{"formula": "GdCoGe3", "sg": "I4mm", "xc": "r2SCAN", "volume of the unit cell (Z = 2) [Å³]": 176.1, "volume per atom [Å³]": 17.61}
{"formula": "Ca₃Fe₂Zn₂P₄", "sg": "No. 12", "xc": "PBE", "volume of the unit cell [Å³]": 418.4, "number of atoms in the cell": 22}